First-principles data

When berthierite (FeSb2S4) (space group Pnma) (at 300 K) is calculated with r²SCAN, the cubic forces at classical thermal displacements percent of harmonic is 19, the four phonon percent of heat carrying phonons scattering is 10 and the tunnelling percent of conductivity is 17. When triclinic CuSnF6 (space group P-1, no. 2) (temp. 300 K) is calculated with r²SCAN, the cubic forces at classical thermal displacements percent of harmonic is 20, the four phonon percent of heat carrying phonons scattering is 12 and the tunnelling percent of conductivity is 9. When orthorhombic MgFeSiO4 (space group Pnma, no. 62) (temp. 600 K) is calculated with r²SCAN+U, the cubic forces at classical thermal displacements percent of harmonic is 20, the four phonon percent of heat carrying phonons scattering is 14 and the tunnelling percent of conductivity is 21. When CaMg2CrN4 (space group Pmn21) (at 300 K) is calculated with r²SCAN, the cubic forces at classical thermal displacements percent of harmonic is 15, the four phonon percent of heat carrying phonons scattering is 4 and the tunnelling percent of conductivity is 3. We ran r²SCAN+rVV10 on CrTeSe4 (space group C2/m) (at 300 K) and found that its cubic forces at classical thermal displacements percent of harmonic is 18, its four phonon percent of heat carrying phonons scattering is 5 and its tunnelling percent of conductivity is 1. When rhombohedral CdGaSbSe (space group R3m, no. 160) (temp. 600 K) is calculated with r²SCAN+rVV10, the cubic forces at classical thermal displacements percent of harmonic is 27, the four phonon percent of heat carrying phonons scattering is 31 and the tunnelling percent of conductivity is 2. When monoclinic BaAl2SnS6 (space group C2/c, no. 15) (temp. 300 K) is calculated with r²SCAN+rVV10, the cubic forces at classical thermal displacements percent of harmonic is 18, the four phonon percent of heat carrying phonons scattering is 6 and the tunnelling percent of conductivity is 10. We ran r²SCAN+rVV10 on tetragonal Cu2MoSe4 (space group I-42m, no. 121) (temp. 600 K) and found that its cubic forces at classical thermal displacements percent of harmonic is 25, its four phonon percent of heat carrying phonons scattering is 20 and its tunnelling percent of conductivity is 5. When LuCuO2 (space group R-3m) (at 300 K) is calculated with r²SCAN, the cubic forces at classical thermal displacements percent of harmonic is 19, the four phonon percent of heat carrying phonons scattering is 13 and the tunnelling percent of conductivity is 0.00. We ran r²SCAN on hexagonal MgO (space group P6_3mc, no. 186) (temp. 300 K) and found that its cubic forces at classical thermal displacements percent of harmonic is 17, its four phonon percent of heat carrying phonons scattering is 4 and its tunnelling percent of conductivity is 0.00. When orthorhombic Al2CO (space group Pna2_1, no. 33) (temp. 600 K) is calculated with r²SCAN, the cubic forces at classical thermal displacements percent of harmonic is 18, the four phonon percent of heat carrying phonons scattering is 10 and the tunnelling percent of conductivity is 6. When hexagonal LiBaBi (space group P6_3/mmc, no. 194) (temp. 600 K) is calculated with r²SCAN+rVV10, the cubic forces at classical thermal displacements percent of harmonic is 26, the four phonon percent of heat carrying phonons scattering is 34 and the tunnelling percent of conductivity is 4. We ran r²SCAN+U on monoclinic FeAlO(PO4) (space group P2_1/c, no. 14) (temp. 600 K) and found that its cubic forces at classical thermal displacements percent of harmonic is 19, its four phonon percent of heat carrying phonons scattering is 19 and its tunnelling percent of conductivity is 20. When monoclinic InGa2Sb3 (space group Cc, no. 9) (temp. 300 K) is calculated with r²SCAN+rVV10, the cubic forces at classical thermal displacements percent of harmonic is 18, the four phonon percent of heat carrying phonons scattering is 14 and the tunnelling percent of conductivity is 1. We ran r²SCAN+U on CuFeF6 (space group R-3) (at 600 K) and found that its cubic forces at classical thermal displacements percent of harmonic is 27, its four phonon percent of heat carrying phonons scattering is 14 and its tunnelling percent of conductivity is 12. We ran r²SCAN on cubic Na4Ga3Ge3O12Br (space group P-43n, no. 218) (temp. 300 K) and found that its cubic forces at classical thermal displacements percent of harmonic is 17, its four phonon percent of heat carrying phonons scattering is 14 and its tunnelling percent of conductivity is 13. We ran r²SCAN+rVV10 on rhombohedral MgTe (space group R3m, no. 160) (temp. 300 K) and found that its cubic forces at classical thermal displacements percent of harmonic is 23, its four phonon percent of heat carrying phonons scattering is 20 and its tunnelling percent of conductivity is 1. We ran r²SCAN+rVV10 on orthorhombic ZnSnSbAs (space group I2_12_12_1, no. 24) (temp. 600 K) and found that its cubic forces at classical thermal displacements percent of harmonic is 26, its four phonon percent of heat carrying phonons scattering is 22 and its tunnelling percent of conductivity is 3. We ran r²SCAN+U on rhombohedral NiHfF6 (space group R-3, no. 148) (temp. 300 K) and found that its cubic forces at classical thermal displacements percent of harmonic is 20, its four phonon percent of heat carrying phonons scattering is 15 and its tunnelling percent of conductivity is 8. We ran r²SCAN+rVV10 on Ba2BiMnS5 (space group Cmc21) (at 300 K) and found that its cubic forces at classical thermal displacements percent of harmonic is 22, its four phonon percent of heat carrying phonons scattering is 10 and its tunnelling percent of conductivity is 16. We ran r²SCAN+rVV10 on hexagonal ScHBrCl (space group P6_3mc, no. 186) (temp. 300 K) and found that its cubic forces at classical thermal displacements percent of harmonic is 18, its four phonon percent of heat carrying phonons scattering is 5 and its tunnelling percent of conductivity is 1. We ran r²SCAN on trigonal SrBi2O6 (space group P-31m, no. 162) (temp. 600 K) and found that its cubic forces at classical thermal displacements percent of harmonic is 21, its four phonon percent of heat carrying phonons scattering is 9 and its tunnelling percent of conductivity is 8. When trigonal CaSb4Te7 (space group P-3m1, no. 164) (temp. 300 K) is calculated with r²SCAN+rVV10, the cubic forces at classical thermal displacements percent of harmonic is 21, the four phonon percent of heat carrying phonons scattering is 9 and the tunnelling percent of conductivity is 12. We ran r²SCAN on Mg2Ge3O8 (space group C2/m) (at 600 K) and found that its cubic forces at classical thermal displacements percent of harmonic is 18, its four phonon percent of heat carrying phonons scattering is 6 and its tunnelling percent of conductivity is 9. When Cu2HfTe2Se (space group C2/m) (at 300 K) is calculated with r²SCAN, the cubic forces at classical thermal displacements percent of harmonic is 21, the four phonon percent of heat carrying phonons scattering is 7 and the tunnelling percent of conductivity is 4. We ran r²SCAN+rVV10 on rhombohedral NaLa6OsI12 (space group R-3, no. 148) (temp. 300 K) and found that its cubic forces at classical thermal displacements percent of harmonic is 22, its four phonon percent of heat carrying phonons scattering is 15 and its tunnelling percent of conductivity is 16. We ran r²SCAN+rVV10 on tetragonal Rb2CdCl2F2 (space group I4/mmm, no. 139) (temp. 300 K) and found that its cubic forces at classical thermal displacements percent of harmonic is 29, its four phonon percent of heat carrying phonons scattering is 15 and its tunnelling percent of conductivity is 9. When half-Heusler YAuSn (temp. 300 K) is calculated with r²SCAN, the cubic forces at classical thermal displacements percent of harmonic is 16, the four phonon percent of heat carrying phonons scattering is 6 and the tunnelling percent of conductivity is 1. When rhombohedral ordered Sr0.5Ca0.5In2O4 (space group R3m, no. 160) (temp. 300 K) is calculated with r²SCAN, the cubic forces at classical thermal displacements percent of harmonic is 19, the four phonon percent of heat carrying phonons scattering is 5 and the tunnelling percent of conductivity is 5. When α′-Ga2S3 (space group Cc, no. 9) (temp. 600 K) is calculated with r²SCAN, the cubic forces at classical thermal displacements percent of harmonic is 24, the four phonon percent of heat carrying phonons scattering is 14 and the tunnelling percent of conductivity is 4. When monoclinic Ba2P7Cl (space group P2_1/m, no. 11) (temp. 300 K) is calculated with r²SCAN+rVV10, the cubic forces at classical thermal displacements percent of harmonic is 17, the four phonon percent of heat carrying phonons scattering is 27 and the tunnelling percent of conductivity is 25. We ran r²SCAN+U on trigonal Ba2NiFe10Sn2O22 (space group P-3m1, no. 164) (temp. 600 K) and found that its cubic forces at classical thermal displacements percent of harmonic is 23, its four phonon percent of heat carrying phonons scattering is 13 and its tunnelling percent of conductivity is 30.